First-principles data

Mo$_3$La$_2$O$_{12}$ [C2/c, no. 15], temperature: 900, carriers: electrons, doping: 19 | r2SCAN+U | electron mobility μ$_e$ at 900 K along the second-highest-mobility axis (AMSET) 0.0 cm² V⁻¹ s⁻¹ | fraction of electron scattering due to polar phonons in the pure crystal at 900 K 98 % | intrinsic electron–polar-phonon scattering rate at 900 K 1594.6 per ps | AMSET carrier mobility at an n-type doping level of 10¹⁹ cm⁻³ and T = 900 K 0.0 cm² V⁻¹ s⁻¹ | n-type electrical conductivity from AMSET at a carrier density of 10¹⁹ cm⁻³ and T = 900 K 0.00 S/cm | peak n-type thermoelectric power factor S²σ at 900 K along the most favorable axis, from AMSET 0.8 μW/(cm K²)